crystal & symmetry & functional & volume of the unit cell [Å³] & number of formula units Z \\
\hline
tetragonal Al$_{2}$AuBaGe & I4mm & r2SCAN & 224.8 & 2 \\